Cs3TcF7 (P4/mbm) by DFT (r2SCAN) => energy above hull 0.0 meV/atom, cohesive energy 4.19 eV/atom, density 4.59 g/cm³
CuGaSeS (Cc), (11-1) surface, ending in S over Ga, from the bulk band edges by hybrid DFT (HSE06) => surface ionization energy 5.89 eV
Ca2Ti2O5 (P4/mmm) by DFT (r2SCAN) => volume 12.1 Å³ per atom
AsPO4 (Pnma) by r2SCAN+rVV10 => hole density of states mass 6.4 m_e, effective density of valence states at 300 K 4.1e+20 per cm³, distance to the next valence band 0.00 eV